{"formula": "interface between Cu(001) and Si-ended X1 oxyorthosilicate-structured La2SiO5(010)", "xc": "r²SCAN+rVV10", "remark": "this method failed a lab check: a work of adhesion's change between two substrates", "ideal work of separation [J m⁻²]": 0.85, "work of adhesion (lesser of the work of separation and twice the metal surface energy) [J m⁻²]": 0.85, "θc [deg]": 125}
{"formula": "film of orthorhombic ZrSi(010) on fcc Co(100)", "xc": "r²SCAN+rVV10", "ideal work of separation [J m⁻²]": 3.85, "shortest interatomic distance across the interface [Å]": 2.25, "contact potential difference (CPD) [eV]": 0.07}
{"formula": "film of TaN(10-11) (P-6m2) on bcc W(111), lattice match 3", "xc": "r²SCAN+rVV10", "ideal work of separation [J m⁻²]": 5.44, "shortest interatomic distance across the interface [Å]": 2.06, "contact potential difference (CPD) [eV]": -0.136}
{"formula": "film of TiSi2(010) (Cmcm) on monoclinic As2Te3(201)", "xc": "r²SCAN+rVV10", "remark": "this method failed a lab check: work of separation", "ideal work of separation [J m⁻²]": 1.55}
{"formula": "film of cubic ZnSe(110) on tetragonal CuAlSe2(110)", "xc": "r²SCAN+rVV10", "work of separation W_sep [J m⁻²]": 1.12, "shortest interatomic distance across the interface [Å]": 2.37, "interfacial dipole step Δ_dip [eV]": -0.31}
{"formula": "P42/nmc HfO2(001) on P63mc ZnO(10-10)", "xc": "r²SCAN+rVV10", "ideal work of separation [J m⁻²]": 1.87, "shortest interatomic distance across the interface [Å]": 1.95, "interface dipole (ID) [eV]": 0.82}
{"formula": "film of body-centered tetragonal In(110) on tetragonal InGaP2(100) [zincblende (110)]", "xc": "r²SCAN+rVV10", "remark": "this method failed a lab check: work of separation", "ideal work of separation [J m⁻²]": 1.01}
{"formula": "film of fcc Pt(100) on orthorhombic SrNbO3(100), lattice match 4", "xc": "r²SCAN+rVV10", "ideal work of separation [J m⁻²]": 3.62, "shortest interatomic distance across the interface [Å]": 2.49, "contact potential difference (CPD) [eV]": 3.51}
{"formula": "interface between Cu(001) and wurtzite-structured ZnO(11−20)", "xc": "r²SCAN+rVV10", "remark": "this method failed a lab check: a work of adhesion's change between two substrates", "ideal work of separation [J m⁻²]": 1.51, "work of adhesion (lesser of the work of separation and twice the metal surface energy) [J m⁻²]": 1.51, "θc [deg]": 105}
{"formula": "Pm-3m TaIr3(100) on R-3m Bi(0001)", "xc": "r²SCAN+rVV10", "ideal work of separation [J m⁻²]": 2.69, "shortest interatomic distance across the interface [Å]": 2.71, "contact potential difference (CPD) [eV]": 0.87}
{"formula": "Im-3m Mo(110) on F-43m AlSb(110)", "xc": "r²SCAN+rVV10", "remark": "this method failed a lab check: work of separation", "ideal work of separation [J m⁻²]": 2.47}
{"formula": "film of orthorhombic CuTe(001) on tetragonal TaO2(100)", "xc": "r²SCAN+rVV10", "ideal work of separation [J m⁻²]": 0.254, "shortest interatomic distance across the interface [Å]": 3.23, "contact potential difference (CPD) [eV]": -0.0582}
{"formula": "I4/mmm Ba2ZnN2(110) on Cmc21 Zn2PN3(100)", "xc": "r²SCAN+rVV10", "ideal work of separation [J m⁻²]": 1.36, "shortest interatomic distance across the interface [Å]": 1.99, "interface dipole (ID) [eV]": -1.81}
{"formula": "film of rhombohedral Sb(0001) on trigonal MgI2(0001), lattice match 2", "xc": "r²SCAN+rVV10", "remark": "this method failed a lab check: work of separation", "ideal work of separation [J m⁻²]": 0.185}
{"formula": "film of orthorhombic GeS(001) on cubic Y2Ti2O7(110)", "xc": "r²SCAN+rVV10", "ideal work of separation [J m⁻²]": 0.623, "shortest interatomic distance across the interface [Å]": 1.89, "interface dipole (ID) [eV]": 1.34}
{"formula": "P4/mmm Ca3BN3(110) on P63mc CuI(10-10)", "xc": "r²SCAN+rVV10", "ideal work of separation [J m⁻²]": 0.853, "shortest interatomic distance across the interface [Å]": 1.84, "interface dipole (ID) [eV]": -1.58}
{"formula": "film of fcc Au(100) on tetragonal PdS(001)", "xc": "r²SCAN+rVV10", "remark": "this method failed a lab check: work of separation", "ideal work of separation [J m⁻²]": 1.59}
{"formula": "CuAu(101) on MgO(001) (rock salt structure)", "xc": "r²SCAN+rVV10", "remark": "this method failed a lab check: a work of adhesion's change between two substrates", "ideal work of separation [J m⁻²]": 0.71, "work of adhesion (lesser of the work of separation and twice the metal surface energy) [J m⁻²]": 0.71, "θc [deg]": 119}
{"formula": "film of cubic TaC(100) on hexagonal Ru(0001)", "xc": "r²SCAN+rVV10", "ideal work of separation [J m⁻²]": 3.79, "shortest interatomic distance across the interface [Å]": 2.15, "contact potential difference (CPD) [eV]": -1.42}
{"formula": "film of cubic ScAl3(110) on tetragonal InGaAs2(112) [zincblende (110)]", "xc": "r²SCAN+rVV10", "remark": "this method failed a lab check: work of separation", "ideal work of separation [J m⁻²]": 1.65}
{"formula": "film of hexagonal Ta4AlC3(0001) on trigonal SnS2(0001)", "xc": "r²SCAN+rVV10", "remark": "this method failed a lab check: work of separation", "ideal work of separation [J m⁻²]": 3.20}
{"formula": "film of tetragonal Nb5Ge3(101) on rhombohedral LiCoO2(0001)", "xc": "r²SCAN+rVV10", "remark": "this method failed a lab check: work of separation", "ideal work of separation [J m⁻²]": 1.68}
{"formula": "film of orthorhombic Cu2GeTe3(010) on cubic PtP2(100)", "xc": "r²SCAN+rVV10", "remark": "this method failed a lab check: work of separation", "ideal work of separation [J m⁻²]": 1.12}
{"formula": "film of hexagonal C(0001) on rhombohedral ZnPtF6(12-32)", "xc": "r²SCAN+rVV10", "remark": "this method failed a lab check: work of separation", "ideal work of separation [J m⁻²]": 0.255}
{"formula": "film of cubic GaP(110) on tetragonal AlInP2(100) [zincblende (110)]", "xc": "r²SCAN+rVV10", "work of separation W_sep [J m⁻²]": 2.10, "shortest interatomic distance across the interface [Å]": 2.37, "interfacial dipole step Δ_dip [eV]": 0.05}
{"formula": "interface between Mg(0001) and Si-ended 312 MAX-structured Ti3SiC2(0001)", "xc": "r²SCAN+rVV10", "ideal work of separation [J m⁻²]": 1.95, "work of adhesion (lesser of the work of separation and twice the metal surface energy) [J m⁻²]": 1.33, "θc [deg]": 0, "interfacial separation [Å]": 2.19}
{"formula": "film of rhombohedral GaF3(10-14) on trigonal Te(10-10)", "xc": "r²SCAN+rVV10", "ideal work of separation [J m⁻²]": 0.31, "shortest interatomic distance across the interface [Å]": 2.82, "interface dipole (ID) [eV]": 2.09}
{"formula": "film of rhombohedral Bi2Te3(0001) on monoclinic YNbO4(010)", "xc": "r²SCAN+rVV10", "ideal work of separation [J m⁻²]": 0.31, "shortest interatomic distance across the interface [Å]": 3.23, "interface dipole (ID) [eV]": -0.22}
{"formula": "film of δ-NbN(100) on cubic BaO(100)", "xc": "r²SCAN+rVV10", "remark": "this method failed a lab check: work of separation", "ideal work of separation [J m⁻²]": 0.731}
{"formula": "film of bcc Mo(110) on cubic Si(110)", "xc": "r²SCAN+rVV10", "remark": "this method failed a lab check: work of separation", "ideal work of separation [J m⁻²]": 4.01}
{"formula": "Pnma Ni2Si(100) on Fm-3m ScN(100)", "xc": "r²SCAN+rVV10", "remark": "this method failed a lab check: work of separation", "ideal work of separation [J m⁻²]": 2.70}
{"formula": "interface between Bi(0001) and SnO2-ended cubic perovskite-structured BaSnO3(001)", "xc": "r²SCAN+rVV10", "remark": "this method failed a lab check: a work of adhesion's change between two substrates", "ideal work of separation [J m⁻²]": 0.74, "θc [deg]": 0}